Computed values

GGA-PBEsol predicts that Pb3HgTe4 (Cmmm) has a cell volume of 508.6 Å³, a number of atoms in the cell of 16 and a volume per atom of 31.79 Å³. r²SCAN+U predicts that Mg(VO)2(PO4)2 (P2_1/c) has a unit cell volume of 339.6 Å³ and a number of atoms in the cell of 30. SevenNet-0 (machine-learned potential) gives NaYBi2O6 (R3) a unit cell volume (hexagonal axes, 30 atoms) of 464.4 Å³ and a volume per atom of 15.48 Å³. r²SCAN+D3(BJ) predicts that Freon 13 (CClF3) (Cmc2_1) (remark: doubtful: two programs disagree under rev-vdW-DF2) has a unit-cell volume of 304.2 Å³, a number of formula units Z of 4 and a volume per atom of 15.21 Å³. r²SCAN gives KCdBO3 (P6_3/mmc) a cell volume of 156.0 Å³ and a number of formula units Z of 2. PET-MAD-S 1.6 (machine-learned potential) gives scheelite zirconium orthogermanate a unit-cell volume (24 atoms) of 251.2 Å³. r²SCAN gives rubidium fluoroborate (RbBF4) (I-4) a unit cell volume (Z = 2) of 177.4 Å³. r²SCAN+rVV10 predicts that In2VO4(AsO4) (Amm2) has a unit cell volume of 314.6 Å³ and a number of formula units Z of 2. r²SCAN gives Ca2ZnTeO6 (R-3) a unit cell volume (hexagonal axes, Z = 3) of 355.5 Å³. r²SCAN gives CaTh2Sc (Fm-3m) a volume of the unit cell of 501.6 Å³ and a number of formula units Z of 4. r²SCAN+U gives ZnNiF4 (C2/c) a unit cell volume of 264.0 Å³, a number of formula units Z of 4 and a volume per atom of 11.00 Å³. GGA-PBEsol predicts that Ta2NbPS10 (Pmm2) (remark: doubtful: the cell's symmetry or starting geometry may have kept it from a lower structure) has a unit cell volume of 300.5 Å³ and a number of formula units Z of 1.